compound; symmetry; functional; result
NdCuO3; No. 221; GGA-PBEsol; unit-cell volume (5 atoms) 53.68 Å³
magnetoplumbite-type CaAl12O19; -; HSE; unit cell volume (Z = 2) 583.0 Å³
MgZnO2; No. 156; MACE-MPA-0 (machine-learned potential); "cell volume V 49.04 Å³; number of formula units Z 1"
Ga2Al3AsSb4; No. 8; HSE; "unit cell volume 557.4 Å³; number of atoms in the cell 20; volume per atom 27.87 Å³"
Li3TcO5; No. 2; r²SCAN; volume of the conventional unit cell (18 atoms) 169.6 Å³
Er3CuAl3Si2; No. 189; r²SCAN; cell volume V (9 atoms) 166.9 Å³
Hf2MoMn3; No. 166; optPBE-vdW; unit cell volume (hexagonal axes, Z = 3) 275.3 Å³
K2BrI; No. 123; GGA-PBE; "unit-cell volume 148.1 Å³; number of atoms in the cell 4"
ZrH; No. 129; vdW-DF3-opt2; "unit-cell volume 52.00 Å³; number of atoms in the cell 4"
FrMgCoF6; No. 74; r2SCAN+U; "unit cell volume 549.7 Å³; number of atoms in the cell 36"
LaPtGe; No. 187; r²SCAN; "volume of the unit cell 69.00 Å³; number of atoms in the cell 3"
La3ZrSb5; No. 193; r²SCAN; "unit cell volume 520.4 Å³; number of atoms in the cell 18; volume per atom 28.91 Å³"
CuAuSn2; No. 164; r²SCAN; "unit-cell volume (Z = 1) 82.64 Å³; volume per atom 20.66 Å³"
BaHfS3; No. 194; r²SCAN; "cell volume 759.0 Å³; number of formula units Z 6"
HgTe; No. 64; r2SCAN+rVV10; volume of the conventional unit cell (Z = 16) 1028 Å³
KRb3Cl4F4; No. 38; HSE; cell volume V (24 atoms) 602.0 Å³
BaCaSn2O6; No. 123; GGA-PBEsol; "unit cell volume 135.7 Å³; number of formula units Z 1"
NaCl-type SrS; -; AM05; "conventional cell volume 215.5 Å³; number of formula units Z 4"
Sr3In2As4; No. 12; r2SCAN+D3(BJ); conventional cell volume (18 atoms) 533.6 Å³
PdNiSb4; No. 14; HSE; "unit-cell volume 257.1 Å³; number of atoms in the cell 12"
antiperovskite La3CSn; -; GGA-PBEsol; "volume of the conventional unit cell (Z = 1) 136.4 Å³; volume per atom 27.27 Å³"
Nb2ZrC3; No. 71; SOGGA; "cell volume 137.2 Å³; number of atoms in the cell 12"
Ba2SrGa3; No. 2; SOGGA11; "cell volume V 524.7 Å³; number of formula units Z 2"
CaHfSb2; No. 8; HSE; "unit cell volume 227.3 Å³; number of formula units Z 2"